compound & space group & case & functional & remark & result \\
\hline
trigonal MgBiCsI$_{6}$ & P312, no. 149 & - & r²SCAN+rVV10 & - & field gradient Vzz (I) 29.6 ×10²¹ V/m²; field gradient's asymmetry (I) 0.94; quadrupole coupling size (I) 493 MHz; highest NQR line (I) 132 MHz \\
tetragonal Sn$_{3}$CuNi$_{12}$ & P4/mmm, no. 123 & - & DFT (r2SCAN) & - & energy of formation -0.06 eV/atom \\
Zr6ZnSn & Pm-3 & (110) surface, ending in half a plane of ZnSn over 2 Zr & DFT (r2SCAN) & - & outer atoms move out from slab middle (Zn) -0.40 Å; outer atoms move out from slab middle (Sn) -0.09 Å \\
CdSO4 & Cmcm & at 300 K & DFT (r2SCAN) & - & isochoric heat capacity 2.11 MJ/(m³ K) \\
Cu2AuAlS4 & I-42m & - & DFT (r2SCAN) & - & width of hyperbolic range 0.00 eV; mean interband ε2 from 800 to 2500 nm 13 \\
rhombohedral NbY$_{6}$O$_{12}$ & R$\bar{3}$, no. 148 & - & DFT (r2SCAN) & - & elastic constant (C11) 266 GPa; elastic constant (C12) 126 GPa; elastic constant (C13) 99.2 GPa; elastic constant (C33) 276 GPa; elastic constant (C44) 79.1 GPa; elastic constant (C14) -3.2 GPa \\
tetragonal InVSc$_{2}$N & P4/mmm, no. 123 & - & DFT (r2SCAN) & - & states at the Fermi level per eV per atom of its element (Sc 3d) 0.46; states at the Fermi level per eV per atom of its element (V 3d) 0.63; states at the Fermi level per eV per atom of its element (In 5s) 0.006; states at the Fermi level per eV per atom of its element (In 5p) 0.12; states at the Fermi level per eV per atom of its element (N 2p) 0.036 \\
tetragonal Ni$_{2}$YB$_{2}$C & I4/mmm, no. 139 & - & DFT (r2SCAN) & - & compliances at 0 K (S11 + S12) 3.20 1/TPa; compliances at 0 K (S13) -1.52 1/TPa; compliances at 0 K (S33) 4.99 1/TPa \\
orthorhombic GaAu$_{2}$Ti$_{2}$ & Cmmm, no. 65 & - & DFT (r2SCAN) & - & net moment 0.00 μB/atom \\
tetragonal TiZnN$_{2}$ & I$\bar{4}$2d, no. 122 & - & MACE-MPA-0 (machine-learned potential) & - & elastic constant C44 88.31 GPa; Poisson's ratio (Hill average) 0.335; longitudinal speed of sound in a polycrystal 6.858 km/s; transverse speed of sound in a polycrystal 3.414 km/s; elastic Debye temperature 494.0 K \\
I-42m V3S(110) on R-3m CuInO2(01-12) & - & - & r²SCAN+rVV10 & - & shortest distance across 1.79 Å; interface dipole -0.05 eV \\
orthorhombic Pd$_{5}$YAs$_{2}$ & Immm, no. 71 & - & DFT (r2SCAN) & - & states at the Fermi level per eV per atom of its element (Y 4d) 0.50; states at the Fermi level per eV per atom of its element (Pd 4d) 0.45; states at the Fermi level per eV per atom of its element (As 4s) 0.028; states at the Fermi level per eV per atom of its element (As 4p) 0.51 \\
tetragonal Pt$_{2}$BaGe$_{2}$ & I4/mmm, no. 139 & - & DFT (r2SCAN) & - & quadrupole coupling size (Ge) 36.6 MHz; highest NQR line (Ge) 6.10 MHz \\
monoclinic GaAgY & C2/m, no. 12 & - & DFT (r2SCAN) & - & reflectance (450 nm) 41 %; reflectance (550 nm) 48 %; reflectance (633 nm) 53 %; reflectance (650 nm) 55 % \\
Y$_{3}$Ge$_{5}$ (010)/MgTe (11$\bar{2}$0) stack & - & - & r²SCAN+rVV10 & this method failed a lab check: work of separation & work of separation 0.76 J/m² \\
tetragonal Zn$_{2}$Pt$_{9}$Rh & P4/mmm, no. 123 & - & DFT (r2SCAN) & - & largest spin moment within a sphere 0.94 μB \\
cubic PbCd$_{3}$Se$_{4}$ & Pm$\bar{3}$m, no. 221 & - & DFT (PBEsol) & - & volume 23.8 Å³/atom \\
orthorhombic In$_{2}$Ba$_{2}$O$_{5}$ & Pmm2, no. 25 & at T = 300 K & DFT (r2SCAN) & - & frequency below which heat is carried (50%) 48 cm-1; frequency below which heat is carried (90%) 244 cm-1 \\
KBa2IO6 & R-3 & - & r²SCAN shifted to the HSE06 gap & - & refractive index at long wavelengths 1.81; electronic permittivity 3.28; refractive index at 589 nm 1.84; birefringence at long wavelengths 0.011; birefringence at 589 nm 0.012; Abbe number 49 \\
tetragonal FeBaSi$_{3}$ & I4mm, no. 107 & - & DFT (r2SCAN) & - & interband ε2 (3 eV) 15; interband ε2 (5 eV) 11 \\
orthorhombic FeMn$_{3}$Ta$_{4}$ & Pmmm, no. 47 & - & DFT (r2SCAN) & - & permittivity at 633 nm (ε1) 18; permittivity at 633 nm (ε2) 33 \\
triclinic MnZnP$_{2}$O$_{7}$ & P$\bar{1}$, no. 2 & - & r²SCAN+U shifted to the HSE06 gap & - & onset of direct absorption at 1 per μm 6.01 eV; calculated onset above band gap 1.32 eV; onset of direct absorption at 10 per μm 7.36 eV; direct absorption at 589 nm 0.00 per μm; efficiency of an ideal solar cell 0.5 μm thick by direct absorption 0.0 % \\
Ag$_{2}$BaGeS$_{4}$ (001) with a cubic SrZrO$_{3}$ (100) overlayer & - & - & r²SCAN+rVV10 with HSE06 band edges & - & valence offset (film less substrate) -2.53 eV; conduction offset (film less substrate) 0.69 eV \\
tetragonal FeMnScB$_{2}$ & I$\bar{4}$m2, no. 119 & - & DFT (r2SCAN) & - & states at the Fermi level per eV per atom of its element (Sc 3d) 0.36; states at the Fermi level per eV per atom of its element (Mn 3d) 0.59; states at the Fermi level per eV per atom of its element (Fe 3d) 0.50; states at the Fermi level per eV per atom of its element (B 2p) 0.17 \\
4H-SiC–amorphous LuScO$_{3}$ interface & - & - & r²SCAN with hybrid band edges & a learned potential made the glass; this method failed a lab check: barrier for electrons & electron barrier 0.487 eV \\
cubic ThK$_{2}$TeO$_{6}$ & Fm$\bar{3}$m, no. 225 & - & DFT (r2SCAN) & - & vibrational free energy (50 K) 56 meV/atom; vibrational free energy (100 K) 54 meV/atom; vibrational free energy (200 K) 42 meV/atom; vibrational free energy (298 K) 22 meV/atom; vibrational free energy (600 K) -79 meV/atom; vibrational free energy (1000 K) -269 meV/atom \\
monoclinic Ta$_{2}$SrO$_{6}$ & C2/m, no. 12 & - & DFT (r2SCAN) & - & highest polar longitudinal frequency 887 cm-1 \\
orthorhombic Al$_{3}$Y$_{6}$O & Cmc2$_{1}$, no. 36 & - & DFT (r2SCAN) & - & energy of formation -0.86 eV/atom \\
tetragonal Bi$_{2}$Sr$_{4}$O & I4mm, no. 107 & - & r²SCAN+rVV10 & - & rms displacement at 298 K (Sr, c) 0.125 Å; rms displacement at 298 K (Sr, perpendicular to c) 0.105 Å; rms displacement at 298 K (Bi, c) 0.099 Å; rms displacement at 298 K (Bi, perpendicular to c) 0.104 Å; rms displacement at 298 K (O, c) 0.249 Å; rms displacement at 298 K (O, perpendicular to c) 0.087 Å \\
LiPaAsO & P4/nmm & - & DFT (r2SCAN) & - & electrons per atom (filled shells, As 4p) 4.0; band centre from the Fermi level (filled shells, As 4p) -2.81 eV; electrons per atom (filled shells, O 2p) 4.6; band centre from the Fermi level (filled shells, O 2p) -6.43 eV \\
monoclinic ordered BaFeRhAs$_{1.5}$P$_{0.5}$ & C2, no. 5 & - & DFT (r2SCAN) & - & density 6.981 g/cm³; mean distance to the nearest neighbour 2.515 Å; lattice constant a 5.618 Å; lattice constant b 12.78 Å; lattice constant c 5.619 Å; β of the conventional cell 90.26 ° \\
rhombohedral HfMgAs$_{2}$ & R$\bar{3}$m, no. 166 & - & DFT (r2SCAN) & - & electrons per atom (filled shells, Hf 5d) 2.8; electrons per atom (filled shells, As 4s) 1.7; band centre from the Fermi level (filled shells, As 4s) -11.07 eV; electrons per atom (filled shells, As 4p) 4.3; band centre from the Fermi level (filled shells, As 4p) -2.99 eV \\